- UNp4S10 (I4/m, No. 87): DFT (r2SCAN) hole mass (in the ab plane) 15 m_e, hole mass (along c) 3.2 m_e